{"compound": "ScPd4Ga3", "space_group": "R-3m", "method": "r²SCAN", "imaginary dielectric function ε_2 (interband only) at 0.5 eV": 88, "imaginary dielectric function ε_2 (interband only) at 0.75 eV": 34, "imaginary dielectric function ε_2 (interband only) at 1 eV": 20, "imaginary dielectric function ε_2 (interband only) at 1.25 eV": 17, "imaginary dielectric function ε_2 (interband only) at 1.5 eV": 14, "imaginary dielectric function ε_2 (interband only) at 2 eV": 13}
{"compound": "h-BN", "space_group": "P63/mmc", "system": "Be on B's site next to C on N's site", "method": "r²SCAN", "charge-state transition level (0/+) referenced to the VBM [eV]": -0.04, "charge-state transition level (-/0) referenced to the VBM [eV]": 1.41, "charge-state transition level (2-/-) referenced to the VBM [eV]": 3.03}
{"compound": "B3InO6", "space_group": "Ibam", "method": "r²SCAN", "ΔE_hull [meV atom⁻¹]": 91, "cohesive energy per atom [eV/atom]": 6.13, "theoretical density [g/cc]": 4.37}
{"compound": "H6MnNaTl", "space_group": "F-43m", "method": "PBEsol", "remark": "not the ground state", "maximum spin magnetic moment on a single atom [Bohr magnetons]": 2.878}
{"compound": "PbTa4O11", "space_group": "R32", "method": "r²SCAN", "per-atom electron population of the occupied O(2p) states": 4.9, "barycentre of the filled part of the O 2p band referenced to the valence band edge E_v [eV]": -2.49}
{"compound": "As2Se3 (arsenic triselenide)", "space_group": "C2/m", "system": "neutral As vacancy, 4i, frac. coords. 0.12 0 0.43, μ_As at the As-rich limit", "method": "r2SCAN+rVV10", "energy of formation with atoms fixed at their unrelaxed positions [eV]": 2.71}
{"compound": "BCu2Pd4", "space_group": "C2/m", "method": "r²SCAN", "Pd 4d partial density of states at the Fermi level per eV per Pd atom": 0.22, "Cu 3d partial density of states at the Fermi level per eV per Cu atom": 0.14, "B 2p partial density of states at the Fermi level per eV per B atom": 0.24}
{"compound": "N3Sc2Zr", "space_group": "P-3m1", "method": "r²SCAN", "mean Bader basin volume V_Bader of Sc [Å^3]": 8.8, "mean Bader basin volume V_Bader of Zr [Å^3]": 11.1, "mean Bader basin volume V_Bader of N [Å^3]": 13.6}
{"compound": "O3SnTa", "space_group": "C2", "method": "r²SCAN", "Sn 5s partial density of states at the Fermi level per eV per Sn atom": 0.00, "Sn 5p partial density of states at the Fermi level per eV per Sn atom": 0.040, "Ta 5d partial density of states at the Fermi level per eV per Ta atom": 0.001, "O 2p partial density of states at the Fermi level per eV per O atom": 0.001}
{"compound": "MgVP2O7", "space_group": "P-1", "method": "r2SCAN+U shifted to the HSE06 gap", "n(589 nm) at 32° from c": 1.68, "refractive index n at 49° from [100] (λ = 589 nm)": 1.69, "index of refraction at 589 nm along a principal axis tilted 30° from b": 1.70}
{"compound": "As (0001)–single-layer InSe interface", "method": "r2SCAN+rVV10", "unrelaxed work of separation W_sep [J m⁻²]": 0.228, "monolayer–substrate separation [Å]": 3.37, "WF of the contact [eV]": 4.65, "vacuum level change (sheet-covered minus bare surface) [eV]": -0.00471}
{"compound": "NbPd3Zn2", "space_group": "P4/mmm", "system": "(100) surface plane, a half-occupied layer of NbZn2 termination above 3 Pd", "method": "r²SCAN", "half the trace of the surface stress tensor (tensile positive) [N/m]": 2.3}
{"compound": "NbSnTi", "space_group": "P63/mmc", "method": "r²SCAN", "(ρλ)_max (worst transport axis) [×10⁻¹⁶ Ω m²]": 16.5}
{"compound": "zinc-blende ZnS", "space_group": "F-43m", "system": "diffusion of the Cd_Zn-V_Zn complex, charge state -2", "method": "HSE06", "migration barrier for 3D diffusion [eV]": 1.36, "maximum E_saddle among steps that move the dopant [eV]": 0.80}
{"compound": "KMnCr2O8", "space_group": "P-1", "method": "r2SCAN+U", "hole effective mass at 6° from [1−10] [m0]": 3.1, "hole effective mass at 6° from the normal to the ab plane [m0]": 10, "hole effective mass at 9° from [110] [m0]": 23}
{"compound": "Be(OH)2", "space_group": "P212121", "system": "at 300 K", "method": "r²SCAN", "κ_L,a [W m⁻¹ K⁻¹]": 12, "b-direction phonon thermal conductivity k_ph [W m⁻¹ K⁻¹]": 13, "LTC along the c-axis [W m⁻¹ K⁻¹]": 10}